Simulation summary

Formula  Symmetry  Functional  Remark  Result
La4IrCu2Si3HCl  R3m  r2SCAN  -  conventional cell volume (hexagonal axes) 758.9 Å³; number of formula units Z 3; volume per atom 21.08 Å³
Zr3Cu4  I4/mmm  r2SCAN  -  cell volume V (Z = 2) 230.4 Å³
rock-salt CaSe  -  LDA  -  unit cell volume (8 atoms) 194.7 Å³
Al2Pb  P-3m1  r2SCAN  -  unit-cell volume 66.64 Å³; number of formula units Z 1
BeGa2O4  P21/m  GFN1-xTB (tight binding)  -  conventional cell volume (14 atoms) 164.7 Å³
BaLuPd2Ga2  P-3m1  r2SCAN  -  cell volume 137.6 Å³; number of formula units Z 1
KPO3  P21/c  r2SCAN  -  volume of the unit cell (20 atoms) 300.8 Å³
Ag2NiMnO4  P2/c  r2SCAN+U  -  unit cell volume (Z = 2) 188.5 Å³
K4CrPtF12  R-3m  MACE-MPA-0 (machine-learned potential)  -  volume of the conventional unit cell (hexagonal axes, Z = 3) 949.3 Å³
Cs4SrCa3Br12  Im-3m  r2SCAN+rVV10  -  unit cell volume (40 atoms) 1497 Å³; volume per atom 37.43 Å³
B20 RuGe  -  r2SCAN  -  unit cell volume (Z = 4) 114.3 Å³; volume per atom 14.29 Å³
Hf2GaSb3  P-4m2  r2SCAN  -  unit cell volume 132.7 Å³; number of formula units Z 1; volume per atom 22.11 Å³
K5CuO4  C2/m  PBEsol+U+D3(BJ)  -  unit cell volume 361.9 Å³; number of atoms in the cell 20; volume per atom 18.09 Å³
Mg5TiSn2  C222  HSE06  -  unit cell volume (Z = 2) 340.9 Å³
GeS  R3m  PBE  -  conventional cell volume (hexagonal axes, Z = 3) 126.1 Å³
FeNi3B2  Fmm2  r2SCAN  not the ground state  volume of the conventional unit cell 209.5 Å³; number of formula units Z 4
L21 Co2NbAl  -  r2SCAN  -  unit cell volume 209.1 Å³; number of atoms in the cell 16; volume per atom 13.07 Å³
In3GaTeSe3  P3m1  PBE+D3(BJ)  -  unit cell volume 235.6 Å³; number of formula units Z 1
Hf2MnIn  P4/mmm  AM05  -  volume of the conventional unit cell (4 atoms) 73.05 Å³; volume per atom 18.26 Å³
PrZn5  P6/mmm  r2SCAN  -  volume of the unit cell 104.6 Å³; number of formula units Z 1; volume per atom 17.43 Å³
Al4P2AsSb  Pmm2  r2SCAN  -  unit cell volume 184.8 Å³; number of formula units Z 1
Mg4FeRh5  P4/mmm  PBEsol  -  conventional cell volume (10 atoms) 142.8 Å³
SeO2  P42/mbc  rev-vdW-DF2  -  cell volume 355.9 Å³; number of formula units Z 8
BaHfGe2O7  Imma  PBEsol  -  unit cell volume 513.6 Å³; number of formula units Z 4